DFT results

[r2SCAN+rVV10] trigonal ZnC2O4·4H2O [P3121]: heat capacity at constant volume (50 K) = 53 J/(mol K), heat capacity at constant volume (100 K) = 114 J/(mol K), heat capacity at constant volume (200 K) = 192 J/(mol K), heat capacity at constant volume (298 K) = 243 J/(mol K), heat capacity at constant volume (600 K) = 331 J/(mol K), heat capacity at constant volume (1000 K) = 382 J/(mol K)
[PBEsol] Sc2GaN3 [P-3m1]: entropy at 298.15 K = 103.50 J/(mol K)
[r2SCAN+rVV10] monoclinic Ba5LaTe6 [C2/m]: convex hull distance ΔE_hull = 20 meV/atom, E_coh = 4.58 eV atom⁻¹, D(EF) = 0.27 per eV per atom, bare linear specific-heat coefficient γb = 7.6 mJ/(mol K²), volumetric mass density = 5.37 g/cc, DFT+SOC formation energy = -2.042 eV atom⁻¹
[r2SCAN] orthorhombic MoO12P2Zr2 [Pbcn]: heat capacity at constant volume (50 K) = 54 J/(mol K), heat capacity at constant volume (100 K) = 131 J/(mol K), heat capacity at constant volume (200 K) = 231 J/(mol K), heat capacity at constant volume (298 K) = 289 J/(mol K), heat capacity at constant volume (600 K) = 371 J/(mol K), heat capacity at constant volume (1000 K) = 403 J/(mol K)
[r2SCAN, quasi-harmonic to first order, at constant pressure, with the electrons' part, if any] YCu4Zn8 [I4/mmm]: r2SCAN-calculated heat capacity Cp at 300 K = 325 J/(mol K)
[r2SCAN] tetragonal Al2NbZn [P4/mmm]: convex hull distance ΔE_hull = 69 meV/atom, E_coh = 4.11 eV atom⁻¹, D(EF) = 0.37 per eV per atom, bare linear specific-heat coefficient γb = 3.44 mJ/(mol K²), volumetric mass density = 5.76 g/cc
[r2SCAN] hexagonal Ca2Ga3Pt [P63/mmc]: convex hull distance ΔE_hull = 16 meV/atom, E_coh = 3.84 eV atom⁻¹, D(EF) = 0.33 per eV per atom, bare linear specific-heat coefficient γb = 4.68 mJ/(mol K²), volumetric mass density = 7.01 g/cc, DFT+SOC formation energy = -0.774 eV atom⁻¹
[r2SCAN] tetragonal GaMg4Sc5 [P4/mmm]: convex hull distance ΔE_hull = 22 meV/atom, E_coh = 3.15 eV atom⁻¹, D(EF) = 0.80 per eV per atom, bare linear specific-heat coefficient γb = 18.9 mJ/(mol K²), volumetric mass density = 2.93 g/cc
[PBEsol+DMFT] rhombohedral CoNi5Pd [R3m]: electronic heat capacity coefficient = 123.34 mJ/(mol K²)
[r2SCAN] cubic AlNbTa6 [Pm-3]: convex hull distance ΔE_hull = 52 meV/atom, E_coh = 7.30 eV atom⁻¹, D(EF) = 0.76 per eV per atom, bare linear specific-heat coefficient γb = 14.32 mJ/(mol K²), volumetric mass density = 14.02 g/cc, DFT+SOC formation energy = -0.081 eV atom⁻¹
[r2SCAN+rVV10] monoclinic Ta2Te6Zr [C2/m]: convex hull distance ΔE_hull = 42 meV/atom, E_coh = 4.78 eV atom⁻¹, D(EF) = 0.61 per eV per atom, bare linear specific-heat coefficient γb = 12.96 mJ/(mol K²), volumetric mass density = 7.93 g/cc, DFT+SOC formation energy = -0.591 eV atom⁻¹
[r2SCAN] tetragonal Ag6In2Sr [P4/mmm]: convex hull distance ΔE_hull = 55 meV/atom, E_coh = 2.80 eV atom⁻¹, D(EF) = 0.38 per eV per atom, bare linear specific-heat coefficient γb = 8.01 mJ/(mol K²), volumetric mass density = 8.09 g/cc
[PBEsol+DMFT] trigonal AuNi2 [P-3m1]: electronic heat capacity coefficient = 66.09 mJ/(mol K²)
[PBEsol+DMFT] tetragonal Cu2IrNi [I4/mmm]: electronic heat capacity coefficient = 23.404 mJ/(mol K²)
[r2SCAN] CsAsOF4 [P21/c]: S_vib at 50 K = 34.3 J/(mol K), S_vib at 100 K = 73.5 J/(mol K), S_vib at 200 K = 137.2 J/(mol K), S_vib at 298 K = 186.9 J/(mol K), S_vib at 600 K = 293.3 J/(mol K), S_vib at 1000 K = 378.7 J/(mol K)
[r2SCAN+rVV10] a-Te0.8S0.12Ga0.08 (remark: a learned potential made the glass; the alloy has partly unmixed): phonon contribution to the entropy at 300 K = 5.77 k_B per atom, zero-point energy = 20.6 meV/atom